Calculated properties

1. LuBiO2 (R-3m): MACE-MPA-0 (machine-learned potential) formation energy per atom -2.65 eV per atom
2. Y2Au3In5 (Cmc2_1): r²SCAN formation energy per atom -0.61 eV per atom